DFT results

We ran GW (G₀W₀@r²SCAN) on In2TeS4 in I4/m and found that its computed bandgap energy is 2.64 eV.

We ran DFT (r2SCAN) on K2 O4 Os1 Rb2 in C2/m, monoclinic and found that its heat of formation is -1.44 eV atom⁻¹.

When Co1 Ge4 Pd1 Y2 in Amm2, orthorhombic is calculated with DFT (r2SCAN), the N_4d(E$_{F}$) of Y in states/(eV·Y atom) is 0.45, the N_3d(E$_{F}$) of Co in states/(eV·Co atom) is 0.70, the N_4d(E$_{F}$) of Pd in states/(eV·Pd atom) is 0.18, the N_4s(E$_{F}$) of Ge in states/(eV·Ge atom) is 0.042 and the N_4p(E$_{F}$) of Ge in states/(eV·Ge atom) is 0.22.

We ran DFT (r2SCAN) on C1 O5 Pr2 in Cmcm, orthorhombic and found that its average electron effective mass is 0.99 m0.

We ran r²SCAN+rVV10 shifted to the HSE06 gap on Ba3Sb4 in Fdd2 and found that its n(0) is 3.35, its high-frequency dielectric constant is 11.2, its n(589 nm) is 3.11, its birefringence Δn at long wavelengths is 0.480, its birefringence Δn at 589 nm is 0.379 and its direct absorption edge (α = 1 μm⁻¹) is 1.11 eV.

We ran DFT (r2SCAN) on BaLaAgO3 in P21/m and found that its single-crystal elastic constant C44 is 11.3 GPa, its single-crystal elastic constant C55 is 10.8 GPa, its single-crystal elastic constant C66 is 21.1 GPa, its single-crystal elastic constant C15 is 5.3 GPa, its single-crystal elastic constant C25 is -0.3 GPa and its single-crystal elastic constant C35 is -1.7 GPa.

We ran DFT-PBEsol on Na3MoO3F3 in R3 (remark: without LO-TO splitting) and found that its highest phonon wavenumber at q = 0 (without LO–TO splitting) is 900 cm-1.

We ran DFT (r2SCAN) on Ba1 Ge1 Li2 S3 Se1 in Cm, monoclinic and found that its E$_{hull}$ is 4 meV atom⁻¹, its atomisation energy per atom is 3.98 eV atom⁻¹ and its crystallographic density D$_{x}$ is 3.54 g/cm³.

We ran r²SCAN+D3(BJ)-ATM+SOC on ordered Cs$_{0.5}$Rb$_{0.5}$GeF$_{3}$ in Pm, monoclinic (remark: doubtful) and found that its average electron effective mass is 2.74 m0.

We ran DFT-PBEsol on ordered Hf$_{2.5}$Ti$_{0.5}$Rh$_{4}$In in P2/m, monoclinic and found that its N(E) within ~0.4 eV of E$_{F}$ is 0.726 states/eV per atom and its Hf$_{3}$Rh$_{4}$In–Ti$_{3}$Rh$_{4}$In mixing energy (R$\bar{3}$m endmembers as reference) is 2.682 meV atom⁻¹.

We ran r²SCAN shifted to the HSE06 gap + spin-orbit coupling on Bi2InS4I in C2/m and found that its refractive index at 25° from [001] at a wavelength of 589 nm is 3.53, its real part of the refractive index for E ∥ b at 589 nm is 3.77 and its 589 nm refractive index along an indicatrix axis inclined at 50° to a is 4.01.

We ran derived from HSE06, and from the study of self-trapping (r²SCAN+rVV10, with the carrier's self-interaction removed), with any spin-orbit correction on Cs1 P1 S4 in C222$_{1}$, orthorhombic and found that its computed E$_{g}$ (incl. any SOC shift) − STH level depth is 2.73 eV.

When Br6 Mg1 Rb1 Ru1 in P312, trigonal is calculated with r²SCAN+rVV10 shifted to the HSE06 gap, the computed excess of the optical onset over the energy gap is 0.11 eV, the direct absorption edge (α = 10 μm⁻¹) is 3.41 eV, the α at 589 nm (direct transitions only) is 3.5 per μm and the ideal solar conversion efficiency of a 0.5 micron thick PV cell without phonon-assisted absorption is 11.4 %.

When Mo1 Ni6 Zn1 in P4/mmm, tetragonal is calculated with DFT (r2SCAN), the crystallographic density D$_{x}$ is 9.479 g/cm³, the average nearest-neighbor distance is 2.507 Å, the a is 3.570 Å, the c is 7.058 Å and the average nearest-neighbor distance at the 12-coordinate Ni site is 2.515 Å.

Experiment gives NiF2 (P42/mnm) an ordered moment of 2 μB (rutile, for Ni). We ran MS2 on rutile-type nickel fluoride and found that its spin magnetic moment of Ni is 1.69 Bohr magnetons.

We ran DFT (r2SCAN) on Cu1 Nb1 Zn1 in I4mm, tetragonal and found that its L* value is 72, its color coordinate a* is -1, its yellowness (b*) is -9 and its chroma C* is 9.

When an oxygen self-interstitial (O$_\text{i}$) in iodosyl sulfate in C2/c, monoclinic (host decomposition products as atomic reservoirs) is calculated with r²SCAN+rVV10 with HSE06 band edges (remark: further charges may be stable), the formation energy in the +2 charge state with the Fermi level at the valence band maximum is 0.22 eV, the formation energy in the 0 charge state with the Fermi level at the valence band maximum is 0.34 eV, the formation energy in the -1 charge state with the Fermi level at the valence band maximum is 3.35 eV and the formation energy in the -2 charge state with the Fermi level at the valence band maximum is 5.24 eV.

When Al1 Au4 Ti1 in Cmmm, orthorhombic is calculated with DFT (r2SCAN), the unsigned quadrupole coupling constant (QCC) of Al is 0.996 MHz and the highest nuclear quadrupole resonance frequency of aluminum is 0.277 MHz.

We ran PBEsol+D3(BJ) on Ca3 Mg1 Se4 in P$\bar{4}$3m, cubic and found that its MgSe–CaSe mixing energy (F$\bar{4}$3m endmembers as reference) is 20.55 meV atom⁻¹.

We ran DFT (r2SCAN) on Cu1 Ta1 Zn1 in I4mm, tetragonal and found that its ε$_{2}$ at 3 eV excluding the intraband (Drude) term is 15 and its ε$_{2}$ at 5 eV excluding the intraband (Drude) term is 12.

We ran hybrid DFT (HSE06) on O6 Ru1 Sc1 Sr2 in P$\bar{1}$, triclinic and found that its magnetization M is 0.30 μB per atom.

When ordered W$_{0.5}$Mo$_{0.5}$Ge$_{0.75}$Si$_{1.25}$ in P4mm, tetragonal is calculated with SevenNet-l3i5 (machine-learned potential), the elastic constant C$_{44}$ is 105.8 GPa, the Poisson's ratio (Voigt–Reuss–Hill average) is 0.313, the longitudinal sound velocity v$_{l}$ (polycrystalline) is 6.229 km s⁻¹, the transverse sound velocity v$_{t}$ of the polycrystalline aggregate is 3.252 km s⁻¹ and the Debye temperature Θ$_{D}$ from the average sound velocity is 446.2 K.

We ran DFT (r2SCAN) on C2 Ta1 Ti1 in R$\bar{3}$m, rhombohedral and found that its elongation of the Wulff shape is 1, its degree of flatness of the equilibrium particle shape is 1, its fraction of the Wulff shape covered by the predominant {hkl} family is 100 %, its Wulff-averaged surface energy is 1.70 J/m2, its energy of formation for a particle 5 nanometres in size is -0.728 eV atom⁻¹ and its Wadell sphericity of the Wulff polyhedron is 0.81.

We ran hybrid DFT (HSE06) on Np2 Rb2 S6 Ti1 in C2/m, monoclinic and found that its computed bandgap energy is 0.42 eV.